First-principles data

Sc4MgC2S [P-6m2] by r²SCAN => absorption cross section per unit volume of a small sphere in water from 400 to 700 nm 18 μm²/μm³, absorption cross section per unit volume of a small sphere in water from 700 to 1350 nm 10 μm²/μm³
BaPdZnIn [R3m] by PET-OMAD-S (machine-learned potential) => formation energy per atom -0.45 eV per atom
Co1 P2 U1 [P4/nmm, no. 129], ε_[001] = +1%, uniaxial by GGA-PBEsol => volume 15.1 Å3/atom
Al1 Bi1 Ni2 Ti2 [I4̄2d, no. 122], tellurium atom occupying a bismuth lattice site (TeBi), at the allowed chemical potentials that minimize its formation energy by r²SCAN with HSE06 band edges => formation energy (EF = Eg/2) 0.17 eV
monoclinic ZrO2 [P21/c], Al on Zr's site next to interstitial H by HSE (remark: the host may rearrange around Al_Zr–H_i(+2); shallow levels aren't counted) => q_max (most positive stable charge) 2 e
Ce1 Ir2 Si2 [P4/nmm, no. 129] by r²SCAN => PDOS(EF) of cerium 5d orbitals per eV per atom of Ce 0.44, PDOS(EF) of cerium 4f orbitals per eV per atom of Ce 1.53, PDOS(EF) of iridium 5d orbitals per eV per atom of Ir 0.24, PDOS(EF) of silicon 3p orbitals per eV per atom of Si 0.23
Al1 In2 N3 [P3m1, no. 156], at p = 15 GPa by r²SCAN => calculated minimum vertical band gap 0.889 eV
non-crystalline silicon aluminum calcium oxide (Si₀.₅₁Al₀.₂₇Ca₀.₂₂O₁.₆₄₅) by r²SCAN+rVV10 (remark: a learned potential made the glass) => harmonic phonon specific heat at 500 K 0.948 kJ/(kg K), harmonic phonon specific heat at 600 K 1.00 kJ/(kg K)
B2 Ce3 Cl3 O6 [P6₃/m, no. 176] by r²SCAN+U => O NQCC (absolute value) 2.95 MHz, highest-frequency O NQR line 0.784 MHz, EFG tensor eigenvalue Vzz for Cl -5.49 ×10²¹ V/m², Cl quadrupolar asymmetry parameter ηQ 0.30, Cl NQCC (absolute value) 10.9 MHz, highest-frequency Cl NQR line 5.50 MHz
Pt1 Sc2 Zn16 [R3m, no. 160] by r²SCAN => CIELAB lightness 79, redness (a*) 2, CIELAB yellow-blue coordinate b* -1, chroma C* 2
Cu1 Se4 V2 [Pm, no. 6] by r²SCAN => stiffness matrix element C46 0.4 GPa
Bi2Sn2Se5 [P-3m1], electrons by HSE06+SOC => peak thermoelectric power factor per relaxation time at room temperature 2.3 ×10¹⁰ W/(m K² s), peak thermoelectric power factor per relaxation time at 600 K 6.1 ×10¹⁰ W/(m K² s), peak thermoelectric power factor per relaxation time at 900 K 17 ×10¹⁰ W/(m K² s)
RhPt2Zn4 [I4/mmm] by r²SCAN => phonon-limited in-plane resistivity ρab at room temperature 15.01 micro-ohm cm, ρph(300 K) along c 5.550 micro-ohm cm, λep 0.277, electronic MFP λe (T = 300 K) 15.92 nm
KDyS2 [R-3m], interstitial H, in the growth that favours it most by r²SCAN+rVV10 with HSE06 band edges => formation energy (EF = Eg/2) 1.74 eV
CmPt₂ [Fd3̄m, no. 227] by r²SCAN => absorption cross section per unit volume of a small sphere in water from 400 to 700 nm 10 μm²/μm³, absorption cross section per unit volume of a small sphere in water from 700 to 1350 nm 4.4 μm²/μm³
Fe1 O12 V4 [P1, no. 1] by r²SCAN+U shifted to the HSE06 gap => calculated optical absorption onset relative to Eg 0.14 eV, coefficient of direct absorption for 589 nm light 0.00 per μm, ideal solar cell efficiency for a 0.5 μm thick absorber with direct absorption only 6.7 %